According to r2SCAN, orthorhombic AlNV₃ [Cmcm, #63] has an average atomic basin volume of vanadium from Bader analysis of 11.5 Å^3, an average atomic basin volume of aluminum from Bader analysis of 15.7 Å^3 and an average atomic basin volume of nitrogen from Bader analysis of 9.6 Å^3.
At the r2SCAN level, hexagonal La₃PdPt₂Sn₃ [P-62m, #189] shows an average atomic basin volume of lanthanum from Bader analysis of 21.6 Å^3, an average atomic basin volume of palladium from Bader analysis of 21.5 Å^3, an average atomic basin volume of platinum from Bader analysis of 27.7 Å^3 and an average atomic basin volume of tin from Bader analysis of 24.7 Å^3.
According to r2SCAN, monoclinic Hf₄MoS [C2/m, #12] has an average atomic basin volume of hafnium from Bader analysis of 18.5 Å^3, an average atomic basin volume of molybdenum from Bader analysis of 25.5 Å^3 and an average atomic basin volume of sulfur from Bader analysis of 20.3 Å^3.
According to r2SCAN, MnZn2Al [P4/mmm] has an average atomic basin volume of manganese from Bader analysis of 13.9 Å^3, an average atomic basin volume of zinc from Bader analysis of 15.1 Å^3 and an average atomic basin volume of aluminum from Bader analysis of 11.2 Å^3.
According to r2SCAN, orthorhombic Mg₉Pd₄Y₁₁ [Cmmm, #65] has an average atomic basin volume of yttrium from Bader analysis of 21.2 Å^3, an average atomic basin volume of magnesium from Bader analysis of 24.7 Å^3 and an average atomic basin volume of palladium from Bader analysis of 38.0 Å^3.
According to r2SCAN, Pd4AgAu4 [I4/mmm] has an average atomic basin volume of palladium from Bader analysis of 15.4 Å^3, an average atomic basin volume of silver from Bader analysis of 14.8 Å^3 and an average atomic basin volume of gold from Bader analysis of 17.5 Å^3.
At the r2SCAN level, SrScSi4N7 [P63mc] shows an average atomic basin volume of strontium from Bader analysis of 16.5 Å^3, an average atomic basin volume of scandium from Bader analysis of 8.5 Å^3, an average atomic basin volume of silicon from Bader analysis of 3.3 Å^3 and an average atomic basin volume of nitrogen from Bader analysis of 15.2 Å^3.
According to r2SCAN, orthorhombic Ag₂Au₃Sb [Cmmm, #65] has an average atomic basin volume of silver from Bader analysis of 16.2 Å^3, an average atomic basin volume of gold from Bader analysis of 19.9 Å^3 and an average atomic basin volume of antimony from Bader analysis of 20.2 Å^3.